Calculated properties

compound & symmetry & functional & volume of the conventional unit cell [Å³] & number of atoms in the cell \\
\hline
C$_{16}$H$_{12}$F$_3$NO$_3$ & P$\bar{1}$, #2 & r²SCAN+rVV10 & 670.6 & 70 \\
BaCa(O$_2$)$_2$ & C2/m, monoclinic & r²SCAN+rVV10 & 168.6 & 12 \\